DFT results

Formula & Space group & Case & Functional & Remark & Result \\
\hline
Na2Ca2(CO3)3 & Amm2 & holes & r2SCAN with spin–orbit coupling & - & highest power factor over relaxation time (300 K) 8.4 ×10¹⁰ W/(m K² s); highest power factor over relaxation time (600 K) 16 ×10¹⁰ W/(m K² s); highest power factor over relaxation time (900 K) 20 ×10¹⁰ W/(m K² s) \\
TbAuGe & P6$_3$mc & hole transport & HSE & - & highest power factor over relaxation time (300 K) 0.93 ×10¹⁰ W/(m K² s); highest power factor over relaxation time (600 K) 3.9 ×10¹⁰ W/(m K² s); highest power factor over relaxation time (900 K) 9.0 ×10¹⁰ W/(m K² s) \\
Zr2TiSe6 & C2/m & holes & r2SCAN with spin–orbit coupling & The undoped crystal's own electrons and holes change the coefficient by 10 μV/K or more up to 10¹⁹ per cm³ at 300 K, up to 10²⁰ at 600 K and up to 10²⁰ at 900 K, and the second set's often at heavier doping and lower temperature too. Those values hang on the gap, and on giving electrons and holes the same relaxation time. r2SCAN usually makes a gap too narrow. HSE06 gives these bands a gap of 0.47 eV & highest power factor over relaxation time (with a coefficient of at least 100 microvolt per K, 300 K) 7.5 ×10¹⁰ W/(m K² s) \\
LiZnPO$_4$ & Pna2$_1$ & hole transport & r2SCAN with spin–orbit coupling & - & highest power factor over relaxation time (300 K) 13 ×10¹⁰ W/(m K² s); highest power factor over relaxation time (600 K) 18 ×10¹⁰ W/(m K² s); highest power factor over relaxation time (900 K) 18 ×10¹⁰ W/(m K² s) \\
Pr$_2$BiN & P4/nmm & hole transport & r2SCAN with spin–orbit coupling & The undoped crystal's own electrons and holes change the coefficient by 10 μV/K or more up to 10²⁰ per cm³ at 300 K, up to 10²¹ at 600 K and up to 10²¹ at 900 K, and the second set's often at heavier doping and lower temperature too. Those values, of which some even have their sign reversed, hang on the overlap, and on giving electrons and holes the same relaxation time. r2SCAN can close a real gap. In the DFT code and without spin-orbit coupling, HSE06 gives these bands no gap & highest power factor over relaxation time (300 K) 3.0 ×10¹⁰ W/(m K² s); highest power factor over relaxation time (600 K) 11 ×10¹⁰ W/(m K² s); highest power factor over relaxation time (900 K) 21 ×10¹⁰ W/(m K² s) \\
ZnGeAsP & Cc & conduction electrons & r2SCAN with spin–orbit coupling & - & highest power factor over relaxation time (with a coefficient of at least 100 microvolt per K, 300 K) 16 ×10¹⁰ W/(m K² s) \\
AgCd$_2$AlS$_4$ & I$\bar{4}$2m & conduction electrons & HSE06 with spin–orbit coupling & - & highest power factor over relaxation time (300 K) 1.9 ×10¹⁰ W/(m K² s); highest power factor over relaxation time (600 K) 5.1 ×10¹⁰ W/(m K² s); highest power factor over relaxation time (900 K) 9.2 ×10¹⁰ W/(m K² s) \\
WO3 & Cmcm & electrons & HSE06 with spin–orbit coupling & - & highest power factor over relaxation time (with a coefficient of at least 100 microvolt per K, 300 K) 17 ×10¹⁰ W/(m K² s) \\